Simulation summary

Q: What does r²SCAN+U give for 9R-barium manganese trioxide in R-3m?
A: The isochoric specific heat capacity (298 K) is 0.406 kJ/(kg K).

Task: estimate the r²SCAN+rVV10 result for Ba3ThSe7 in Imm2.
Answer: isochoric specific heat capacity (298 K) 0.223 kJ/(kg K)

Task: estimate the r²SCAN+rVV10 result for plumbous oxide (PbO) in Pmn2_1.
Answer: isochoric specific heat capacity (298 K) 0.200 kJ/(kg K)

Task: estimate the DFT (r2SCAN) result for Ag2SeS3 in Cc.
Answer: isochoric specific heat capacity (298 K) 0.357 kJ/(kg K)

Task: estimate the r²SCAN+rVV10 result for AgPb2Br5 in C2/c.
Answer: isochoric specific heat capacity (298 K) 0.213 kJ/(kg K)

Q: What does DFT (r2SCAN) give for cupric selenate (CuSeO4) in Pnma?
A: The isochoric specific heat capacity (298 K) is 0.533 kJ/(kg K).

Task: estimate the r²SCAN+U result for Ca2V3O8 in C2/m.
Answer: isochoric specific heat capacity (298 K) 0.674 kJ/(kg K)

Q: What does DFT (r2SCAN) give for TiPN3 in Amm2?
A: The isochoric specific heat capacity (298 K) is 0.634 kJ/(kg K).

Q: What does r²SCAN+U give for gamma-manganese(III) oxide hydroxide in P2_1/c?
A: The isochoric specific heat capacity (298 K) is 0.671 kJ/(kg K).

Q: What does r²SCAN+U give for Cu2NiSiO5 in C2/m?
A: The isochoric specific heat capacity (298 K) is 0.552 kJ/(kg K).

Task: estimate the r²SCAN+U+rVV10 result for CdCl2-type cobaltous chloride in R-3m.
Answer: isochoric specific heat capacity (298 K) 0.536 kJ/(kg K)

Task: estimate the DFT (r2SCAN) result for Li2TaO3 in C2/m.
Answer: isochoric specific heat capacity (298 K) 0.473 kJ/(kg K)

Task: estimate the r²SCAN+rVV10 result for molybdenum sulfoselenide (MoSeS) in P-6m2.
Answer: isochoric specific heat capacity (298 K) 0.317 kJ/(kg K)

Q: What does r²SCAN+rVV10 give for K5AuO2Te in P4/mmm?
A: The isochoric specific heat capacity (298 K) is 0.378 kJ/(kg K).

Task: estimate the DFT (r2SCAN) result for KSrBe2(BO3)2F in P63/m.
Answer: isochoric specific heat capacity (298 K) 0.725 kJ/(kg K)

Q: What does DFT (r2SCAN) give for Nd2MoO4(SeO3)2 in P-1?
A: The isochoric specific heat capacity (298 K) is 0.407 kJ/(kg K).

Q: What does DFT (r2SCAN) give for Ca3AlN3 in P2_1/c?
A: The isochoric specific heat capacity (298 K) is 0.725 kJ/(kg K).

Task: estimate the r²SCAN+U result for KBaMnO4 in Pnma.
Answer: isochoric specific heat capacity (298 K) 0.478 kJ/(kg K)

Task: estimate the r²SCAN+U result for FeSn(BO3)2 in P-1.
Answer: isochoric specific heat capacity (298 K) 0.533 kJ/(kg K)

Task: estimate the r²SCAN+U result for CaMg30VO32 in P4/mmm.
Answer: isochoric specific heat capacity (298 K) 0.888 kJ/(kg K)

Q: What does DFT (r2SCAN) give for La3AuO6 in P2/m?
A: The isochoric specific heat capacity (298 K) is 0.293 kJ/(kg K).

Q: What does r²SCAN+rVV10 give for Tl4ThTe4 in C2/m?
A: The isochoric specific heat capacity (298 K) is 0.142 kJ/(kg K).

Task: estimate the DFT (r2SCAN) result for half-Heusler TaCoSn.
Answer: isochoric specific heat capacity (298 K) 0.194 kJ/(kg K)

Task: estimate the r²SCAN+U result for BaLaMnNbO6 in P1.
Answer: isochoric specific heat capacity (298 K) 0.396 kJ/(kg K)